Calculated properties

At the r²SCAN+rVV10 level, monoclinic Tl5I2Cl3 (C2/m) shows a unit-cell volume of 722.8 Å³ and a number of formula units Z of 2.